monoclinic monostrontium ruthenate (P2$_{1}$/m) | HSEsol (remark: doubtful) | conduction-band effective mass 3.47 mₑ
rhombohedral lutetium oxide chloride (R$\bar{3}$m) | r²SCAN+rVV10 | V$_{zz}$(Lu) 4.59 ×10²¹ V/m² | EFG asymmetry parameter η at the Lu site 0.00 | Lu quadrupolar coupling constant C$_{Q}$ (absolute value) 387 MHz | highest ν$_{NQR}$(Lu) 83.0 MHz | V$_{zz}$(O) -1.63 ×10²¹ V/m² | EFG asymmetry parameter η at the O site 0.00
triclinic Sn$_{2}$MoTe$_{5}$ (P$\bar{1}$) | r²SCAN+rVV10 | formation energy from the elements -0.23 eV atom⁻¹
rhombohedral Bi$_{6}$O$_{8}$S (R$\bar{3}$), at a pressure of 10 GPa | PBEsol | cell volume per atom 15.2 Å3/atom
orthorhombic La$_{6}$Ag$_{5}$In (Cmmm) | r2SCAN | electronic density of states at the Fermi level N(E$_{F}$) 0.79 per eV per atom
Zr$_{2}$InC MAX phase (P6$_{3}$/mmc) | PBE | c$_{33}$ 216 GPa | c$_{44}$ 72.7 GPa | c$_{66}$ 94.0 GPa
orthorhombic Y$_{2}$CoNi (Amm2) | r2SCAN | Ni quadrupolar coupling constant C$_{Q}$ (absolute value) 9.73 MHz | highest ν$_{NQR}$(Ni) 5.48 MHz
BaMoO4 (P21/m), electrons | r²SCAN+SOC (remark: The electrons are so heavy that they may hop rather than move in bands, which the calculation assumes) | maximum S²σ/τ at 300 K 14 ×10¹⁰ W/(m K² s) | maximum S²σ/τ at 600 K 14 ×10¹⁰ W/(m K² s) | maximum S²σ/τ at 900 K 13 ×10¹⁰ W/(m K² s)